Simulation summary

Crystal, Symmetry, Theory, Result
LaPdSi, P63/mmc, DFT-r2SCAN, E_above_hull 23 meV per atom; energy of cohesion 5.20 eV atom⁻¹; Fermi-level density of states 0.76 per eV per atom; bare linear specific-heat coefficient γ_b 5.37 mJ/(mol K²); mass density 6.71 g/cm^3
Sc3Cu2Au, P4/mmm, DFT-r2SCAN, E_above_hull 15 meV per atom; energy of cohesion 4.35 eV atom⁻¹; Fermi-level density of states 0.62 per eV per atom; bare linear specific-heat coefficient γ_b 8.76 mJ/(mol K²); mass density 7.15 g/cm^3; ΔH_f (incl. SOC) -0.478 eV atom⁻¹
Mg2PdPt, Cmmm, DFT-r2SCAN, E_above_hull 0.0 meV per atom; energy of cohesion 4.13 eV atom⁻¹; Fermi-level density of states 0.20 per eV per atom; bare linear specific-heat coefficient γ_b 1.92 mJ/(mol K²); mass density 9.36 g/cm^3; ΔH_f (incl. SOC) -0.802 eV atom⁻¹
RhPd3, I4/mmm, DFT-r2SCAN, E_above_hull 58 meV per atom; energy of cohesion 4.38 eV atom⁻¹; Fermi-level density of states 0.87 per eV per atom; bare linear specific-heat coefficient γ_b 8.20 mJ/(mol K²); mass density 11.87 g/cm^3
Mg2PdAl3, P63/mmc, DFT-r2SCAN, E_above_hull 0.0 meV per atom; energy of cohesion 3.46 eV atom⁻¹; Fermi-level density of states 0.26 per eV per atom; bare linear specific-heat coefficient γ_b 3.60 mJ/(mol K²); mass density 3.83 g/cm^3
TiRuPtAl, I-4m2, DFT-r2SCAN, E_above_hull 0.0 meV per atom; energy of cohesion 6.04 eV atom⁻¹; Fermi-level density of states 0.24 per eV per atom; bare linear specific-heat coefficient γ_b 2.28 mJ/(mol K²); mass density 10.73 g/cm^3; ΔH_f (incl. SOC) -0.973 eV atom⁻¹
NiCuZn5, P4/mmm, DFT-r2SCAN, E_above_hull 111 meV per atom; energy of cohesion 2.33 eV atom⁻¹; Fermi-level density of states 0.34 per eV per atom; bare linear specific-heat coefficient γ_b 5.67 mJ/(mol K²); mass density 7.73 g/cm^3
YPt6Zn, P4/mmm, DFT-r2SCAN, E_above_hull 5 meV per atom; energy of cohesion 5.67 eV atom⁻¹; Fermi-level density of states 0.79 per eV per atom; bare linear specific-heat coefficient γ_b 14.96 mJ/(mol K²); mass density 17.2 g/cm^3; ΔH_f (incl. SOC) -0.672 eV atom⁻¹
Tl5NpS4, C2/m, r2SCAN+rVV10, E_above_hull 29 meV per atom; energy of cohesion 3.73 eV atom⁻¹; Fermi-level density of states 0.19 per eV per atom; bare linear specific-heat coefficient γ_b 4.4 mJ/(mol K²); mass density 8.01 g/cm^3; ΔH_f (incl. SOC) -0.763 eV atom⁻¹
Y4SnPS2, P2/m, DFT-r2SCAN, E_above_hull 76 meV per atom; energy of cohesion 5.42 eV atom⁻¹; Fermi-level density of states 0.29 per eV per atom; bare linear specific-heat coefficient γ_b 5.44 mJ/(mol K²); mass density 4.93 g/cm^3; ΔH_f (incl. SOC) -1.792 eV atom⁻¹
VRhPt, Cmcm, DFT-r2SCAN, E_above_hull 14 meV per atom; energy of cohesion 5.80 eV atom⁻¹; Fermi-level density of states 0.76 per eV per atom; bare linear specific-heat coefficient γ_b 5.40 mJ/(mol K²); mass density 13.92 g/cm^3; ΔH_f (incl. SOC) -0.528 eV atom⁻¹
Ni4Zn5Ga, C2/m, DFT-r2SCAN, E_above_hull 59 meV per atom; energy of cohesion 3.09 eV atom⁻¹; Fermi-level density of states 0.41 per eV per atom; bare linear specific-heat coefficient γ_b 9.6 mJ/(mol K²); mass density 8.05 g/cm^3
Zr2Ni2Au, P4/mbm, DFT-r2SCAN, E_above_hull 0.0 meV per atom; energy of cohesion 5.39 eV atom⁻¹; Fermi-level density of states 0.55 per eV per atom; bare linear specific-heat coefficient γ_b 6.50 mJ/(mol K²); mass density 10.16 g/cm^3; ΔH_f (incl. SOC) -0.585 eV atom⁻¹
CaCu2Ga3, P6/mmm, DFT-r2SCAN, E_above_hull 18 meV per atom; energy of cohesion 3.41 eV atom⁻¹; Fermi-level density of states 0.24 per eV per atom; bare linear specific-heat coefficient γ_b 3.36 mJ/(mol K²); mass density 6.30 g/cm^3
Y6NiTe2, P-62m, r2SCAN+rVV10, E_above_hull 16 meV per atom; energy of cohesion 4.80 eV atom⁻¹; Fermi-level density of states 0.69 per eV per atom; bare linear specific-heat coefficient γ_b 14.58 mJ/(mol K²); mass density 5.91 g/cm^3; ΔH_f (incl. SOC) -0.794 eV atom⁻¹
TiFePt2, P4/mmm, DFT-r2SCAN, E_above_hull 14 meV per atom; energy of cohesion 5.94 eV atom⁻¹; Fermi-level density of states 0.37 per eV per atom; bare linear specific-heat coefficient γ_b 3.48 mJ/(mol K²); mass density 14.28 g/cm^3; ΔH_f (incl. SOC) -0.750 eV atom⁻¹